- KLi$_{2}$Sb [Fm$\bar{3}$m]: DFT-PBEsol orientationally averaged effective hole mass (harmonic average) 0.228 m0, VRH shear modulus G 15.86 GPa, Hill Young's modulus E$_{H}$ 39.67 GPa, elastic stiffness c11 58.94 GPa, elastic stiffness c12 10.25 GPa
- Hf$_{2}$Sn$_{3}$S$_{6}$Se$_{4}$ [P3m1], at p = 3 GPa: r²SCAN+rVV10 orientationally averaged effective hole mass (harmonic average) 0.340 m0
- LiCaSb [P4/nmm]: DFT-PBEsol orientationally averaged effective hole mass (harmonic average) 0.268 m0, VRH shear modulus G 28.36 GPa, Hill Young's modulus E$_{H}$ 68.45 GPa, elastic stiffness c11 87.68 GPa, elastic stiffness c12 14.01 GPa
- Zn$_{2}$SiO$_{4}$ [Pbam]: r²SCAN+rVV10 orientationally averaged effective hole mass (harmonic average) 1.176 m0